Simulation summary

Formula & Space group & System & Functional & Calculated band gap [eV] \\
\hline
AgTlTe & Pnma & +1.6% biaxial strain in the (001) plane & HSE06 & 1.19 \\